Computed values

Calculations on Ca27Po2S25 in Immm with r2SCAN yield a cell volume of 2579 Å³ and a number of formula units Z of 2. With r2SCAN, we obtain for monoclinic intermetallic W3Al8 in C2/m a cell volume (22 atoms) of 327.8 Å³. With LDA, we obtain for WMoN2 in P-3m1 (remark: doubtful: the cells may differ in a second way, such as a distortion that only some of them made, so their differences needn't come from the stated change) a cell volume of 39.03 Å³ and a number of atoms in the cell of 4. With r2SCAN, we obtain for rhombohedral intermetallic PdPt2Bi2 in R-3m a cell volume (hexagonal axes, 15 atoms) of 320.6 Å³.